r2SCAN meta-GGA gives AcCrO4Cl (C2/m) a unit cell volume (Z = 4) of 545.4 Å³.
DFT (PBE) predicts that VNiSi (F-43m) has a volume of the conventional unit cell (12 atoms) of 165.1 Å³ and a volume per atom of 13.76 Å³.
DFT (PBEsol) predicts that barium hydride nitride (P-3m1) has a cell volume V (Z = 1) of 87.47 Å³ and a volume per atom of 21.87 Å³.
r2SCAN+D3(BJ)+SOC gives NbTiN2 (Pmc21) a unit cell volume (Z = 2) of 81.32 Å³ and a volume per atom of 10.16 Å³.
r2SCAN+D3(BJ) predicts that C9H5N (P-1) has a unit cell volume of 324.9 Å³, a number of atoms in the cell of 30 and a volume per atom of 10.83 Å³.
r2SCAN meta-GGA gives FeNi4 (I4/m) a cell volume V (10 atoms) of 107.6 Å³.
DFT (PBE) gives lead zirconate titanate 50/50 (P4/mmm) a unit cell volume (10 atoms) of 135.9 Å³.
SevenNet-l3i5 (machine-learned potential) gives CoAg3Zn4 (P4/mmm) a unit cell volume of 122.6 Å³ and a number of formula units Z of 1.
r2SCAN meta-GGA predicts that V4InSnC2 (P-6m2) has a unit cell volume (Z = 1) of 106.3 Å³ and a volume per atom of 13.29 Å³.
PET-OMat-S (machine-learned potential) gives CsRhSe2 (P-3m1) a unit cell volume of 105.4 Å³, a number of formula units Z of 1 and a volume per atom of 26.34 Å³.
DFT (PBEsol) predicts that Fe2Pt2Ni3 (I4/mmm) has a volume of the unit cell of 170.5 Å³ and a number of formula units Z of 2.
PET-MAD-S 1.6 (machine-learned potential) gives Sr4ZnCdO6 (C2/m) a unit cell volume of 372.6 Å³ and a number of formula units Z of 2.
r2SCAN+rVV10 gives HgCdS2 (P3m1) a unit cell volume (4 atoms) of 101.3 Å³ and a volume per atom of 25.33 Å³.
MACE-MPA-0 (machine-learned potential) gives Mg2GeSi2O8 (C2/m) a cell volume V of 283.5 Å³ and a number of formula units Z of 2.
MEAM (force field) gives VNi3 (Pmmn) a conventional cell volume of 95.74 Å³ and a number of atoms in the cell of 8.
MACE-MPA-0 (machine-learned potential) gives Ba3TaO6 (C2/m) a conventional cell volume of 362.0 Å³ and a number of formula units Z of 2.